compound; space group; functional; result
orthorhombic SrOsO₃; No. 62; r2SCAN; "E above hull 70 meV atom⁻¹; cohesive energy of the solid 5.62 eV/atom; DOS at E_F 0.22 per eV per atom; unrenormalized Sommerfeld coefficient γ_0 2.60 mJ/(mol K²); density ρ 8.78 g/cm^3; formation enthalpy with spin-orbit coupling -1.948 eV/atom"
Sr2ZrPd3As4; P-4m2; r2SCAN; "E above hull 70 meV atom⁻¹; cohesive energy of the solid 4.26 eV/atom; DOS at E_F 0.35 per eV per atom; unrenormalized Sommerfeld coefficient γ_0 8.1 mJ/(mol K²); density ρ 6.99 g/cm^3"
tetragonal Sr₂Rh₃CuZn₄; No. 115; r2SCAN; "E above hull 64 meV atom⁻¹; cohesive energy of the solid 3.31 eV/atom; DOS at E_F 0.35 per eV per atom; unrenormalized Sommerfeld coefficient γ_0 8.3 mJ/(mol K²); density ρ 7.21 g/cm^3"
tetragonal V₂MoIn; No. 123; r2SCAN; "E above hull 67 meV atom⁻¹; cohesive energy of the solid 4.39 eV/atom; DOS at E_F 0.35 per eV per atom; unrenormalized Sommerfeld coefficient γ_0 3.28 mJ/(mol K²); density ρ 8.12 g/cm^3"
tetragonal Mg₂AuIn; No. 123; r2SCAN; "E above hull 20 meV atom⁻¹; cohesive energy of the solid 2.69 eV/atom; DOS at E_F 0.31 per eV per atom; unrenormalized Sommerfeld coefficient γ_0 2.88 mJ/(mol K²); density ρ 7.43 g/cm^3; formation enthalpy with spin-orbit coupling -0.386 eV/atom"
tetragonal ScMn₂Al; No. 99; r2SCAN; "E above hull 81 meV atom⁻¹; cohesive energy of the solid 3.74 eV/atom; DOS at E_F 0.42 per eV per atom; unrenormalized Sommerfeld coefficient γ_0 3.96 mJ/(mol K²); density ρ 4.53 g/cm^3"
orthorhombic Y₃AgAu; No. 63; r2SCAN; "E above hull 60 meV atom⁻¹; cohesive energy of the solid 4.23 eV/atom; DOS at E_F 0.54 per eV per atom; unrenormalized Sommerfeld coefficient γ_0 6.40 mJ/(mol K²); density ρ 7.48 g/cm^3; formation enthalpy with spin-orbit coupling -0.508 eV/atom"
tetragonal Ni₅Ga₂Si; No. 139; r2SCAN; "E above hull 88 meV atom⁻¹; cohesive energy of the solid 4.55 eV/atom; DOS at E_F 0.42 per eV per atom; unrenormalized Sommerfeld coefficient γ_0 7.84 mJ/(mol K²); density ρ 8.55 g/cm^3"
La2Ru5Si4; Fmmm; r2SCAN; "E above hull 36 meV atom⁻¹; cohesive energy of the solid 6.10 eV/atom; DOS at E_F 0.18 per eV per atom; unrenormalized Sommerfeld coefficient γ_0 4.6 mJ/(mol K²); density ρ 7.69 g/cm^3"
tetragonal CaYSb; No. 139; r²SCAN+rVV10; "E above hull 78 meV atom⁻¹; cohesive energy of the solid 4.07 eV/atom; DOS at E_F 0.54 per eV per atom; unrenormalized Sommerfeld coefficient γ_0 3.84 mJ/(mol K²); density ρ 4.85 g/cm^3; formation enthalpy with spin-orbit coupling -0.956 eV/atom"
orthorhombic CeRu₂B₂; No. 70; r2SCAN; "E above hull 0.0 meV atom⁻¹; cohesive energy of the solid 6.39 eV/atom; DOS at E_F 0.83 per eV per atom; unrenormalized Sommerfeld coefficient γ_0 9.75 mJ/(mol K²); density ρ 8.23 g/cm^3"
tetragonal Dy₂MgSi₂; No. 127; r2SCAN; "E above hull 0.0 meV atom⁻¹; DOS at E_F 0.29 per eV per atom; unrenormalized Sommerfeld coefficient γ_0 3.45 mJ/(mol K²); density ρ 6.25 g/cm^3"
Y2Pt3Zn; P63/mmc; r2SCAN; "E above hull 38 meV atom⁻¹; cohesive energy of the solid 5.58 eV/atom; DOS at E_F 0.47 per eV per atom; unrenormalized Sommerfeld coefficient γ_0 6.66 mJ/(mol K²); density ρ 12.47 g/cm^3; formation enthalpy with spin-orbit coupling -1.104 eV/atom"
orthorhombic Ni₅Zn₃; No. 65; r2SCAN; "E above hull 28 meV atom⁻¹; cohesive energy of the solid 3.62 eV/atom; DOS at E_F 0.66 per eV per atom; unrenormalized Sommerfeld coefficient γ_0 12.40 mJ/(mol K²); density ρ 9.01 g/cm^3"
Ta3VRu4; Pmmm; r2SCAN; "E above hull 61 meV atom⁻¹; cohesive energy of the solid 7.07 eV/atom; DOS at E_F 0.66 per eV per atom; unrenormalized Sommerfeld coefficient γ_0 12.56 mJ/(mol K²); density ρ 13.52 g/cm^3; formation enthalpy with spin-orbit coupling -0.358 eV/atom"
SrCu6Si2; P4/mmm; r2SCAN; "E above hull 42 meV atom⁻¹; cohesive energy of the solid 4.01 eV/atom; DOS at E_F 0.29 per eV per atom; unrenormalized Sommerfeld coefficient γ_0 6.12 mJ/(mol K²); density ρ 6.58 g/cm^3"
tetragonal Ba₂Ag₄InSn₃; No. 115; r2SCAN; "E above hull 22 meV atom⁻¹; cohesive energy of the solid 3.18 eV/atom; DOS at E_F 0.46 per eV per atom; unrenormalized Sommerfeld coefficient γ_0 10.9 mJ/(mol K²); density ρ 7.28 g/cm^3; formation enthalpy with spin-orbit coupling -0.409 eV/atom"
orthorhombic Ca₂Au₃Bi; No. 25; r2SCAN; "E above hull 58 meV atom⁻¹; cohesive energy of the solid 3.52 eV/atom; DOS at E_F 0.34 per eV per atom; unrenormalized Sommerfeld coefficient γ_0 4.80 mJ/(mol K²); density ρ 10.05 g/cm^3; formation enthalpy with spin-orbit coupling -0.718 eV/atom"
monoclinic Cu₇Ag; No. 12; r2SCAN; "E above hull 57 meV atom⁻¹; cohesive energy of the solid 3.71 eV/atom; DOS at E_F 0.29 per eV per atom; unrenormalized Sommerfeld coefficient γ_0 5.44 mJ/(mol K²); density ρ 9.39 g/cm^3"
tetragonal MnNi₁₅Sn₄; No. 123; r2SCAN; "E above hull 16 meV atom⁻¹; cohesive energy of the solid 4.44 eV/atom; DOS at E_F 0.62 per eV per atom; unrenormalized Sommerfeld coefficient γ_0 29.0 mJ/(mol K²); density ρ 9.52 g/cm^3; formation enthalpy with spin-orbit coupling -0.131 eV/atom"
tetragonal W₂RhPt; No. 123; r2SCAN; "E above hull 34 meV atom⁻¹; cohesive energy of the solid 6.96 eV/atom; DOS at E_F 0.60 per eV per atom; unrenormalized Sommerfeld coefficient γ_0 5.60 mJ/(mol K²); density ρ 18.5 g/cm^3; formation enthalpy with spin-orbit coupling -0.184 eV/atom"
rhombohedral CaNiCuGa; No. 160; r2SCAN; "E above hull 48 meV atom⁻¹; cohesive energy of the solid 3.70 eV/atom; DOS at E_F 0.47 per eV per atom; unrenormalized Sommerfeld coefficient γ_0 4.40 mJ/(mol K²); density ρ 5.25 g/cm^3"
monoclinic La₈RuIr₂Pt; No. 10; r2SCAN; "E above hull 27 meV atom⁻¹; cohesive energy of the solid 5.43 eV/atom; DOS at E_F 0.81 per eV per atom; unrenormalized Sommerfeld coefficient γ_0 22.9 mJ/(mol K²); density ρ 7.36 g/cm^3; formation enthalpy with spin-orbit coupling -0.606 eV/atom"
Y2ScAg3; P4/mmm; r2SCAN; "E above hull 10 meV atom⁻¹; cohesive energy of the solid 3.77 eV/atom; DOS at E_F 0.60 per eV per atom; unrenormalized Sommerfeld coefficient γ_0 8.46 mJ/(mol K²); density ρ 6.73 g/cm^3"
orthorhombic SrIrGa₂; No. 59; r2SCAN; "E above hull 46 meV atom⁻¹; cohesive energy of the solid 4.25 eV/atom; DOS at E_F 0.48 per eV per atom; unrenormalized Sommerfeld coefficient γ_0 4.52 mJ/(mol K²); density ρ 8.02 g/cm^3; formation enthalpy with spin-orbit coupling -0.596 eV/atom"
cubic Ba₆In₂NF; No. 225; r²SCAN+rVV10; "E above hull 0.0 meV atom⁻¹; cohesive energy of the solid 3.55 eV/atom; DOS at E_F 0.59 per eV per atom; unrenormalized Sommerfeld coefficient γ_0 14.0 mJ/(mol K²); density ρ 5.30 g/cm^3"
tetragonal CuAu₂Zn; No. 123; r2SCAN; "E above hull 8 meV atom⁻¹; cohesive energy of the solid 3.20 eV/atom; DOS at E_F 0.26 per eV per atom; unrenormalized Sommerfeld coefficient γ_0 2.48 mJ/(mol K²); density ρ 14.44 g/cm^3; formation enthalpy with spin-orbit coupling -0.152 eV/atom"
rhombohedral Ta₄Cr₉; No. 166; r2SCAN; "E above hull 152 meV atom⁻¹; cohesive energy of the solid 4.71 eV/atom; DOS at E_F 0.65 per eV per atom; unrenormalized Sommerfeld coefficient γ_0 20.0 mJ/(mol K²); density ρ 11.13 g/cm^3; formation enthalpy with spin-orbit coupling 0.145 eV/atom"
tetragonal YRuSn₃; No. 107; r2SCAN; "E above hull 172 meV atom⁻¹; cohesive energy of the solid 4.36 eV/atom; DOS at E_F 0.37 per eV per atom; unrenormalized Sommerfeld coefficient γ_0 4.35 mJ/(mol K²); density ρ 7.47 g/cm^3; formation enthalpy with spin-orbit coupling -0.318 eV/atom"
hexagonal ScAuAl; No. 189; r2SCAN; "E above hull 0.0 meV atom⁻¹; cohesive energy of the solid 4.50 eV/atom; DOS at E_F 0.40 per eV per atom; unrenormalized Sommerfeld coefficient γ_0 2.82 mJ/(mol K²); density ρ 8.07 g/cm^3; formation enthalpy with spin-orbit coupling -0.864 eV/atom"
orthorhombic Au₂ZnAl₆; No. 71; r2SCAN; "E above hull 0.0 meV atom⁻¹; cohesive energy of the solid 3.64 eV/atom; DOS at E_F 0.25 per eV per atom; unrenormalized Sommerfeld coefficient γ_0 5.31 mJ/(mol K²); density ρ 6.45 g/cm^3; formation enthalpy with spin-orbit coupling -0.352 eV/atom"
orthorhombic Ni₉AlB₈; No. 63; r2SCAN; "E above hull 21 meV atom⁻¹; cohesive energy of the solid 5.55 eV/atom; DOS at E_F 0.46 per eV per atom; unrenormalized Sommerfeld coefficient γ_0 19.6 mJ/(mol K²); density ρ 7.02 g/cm^3"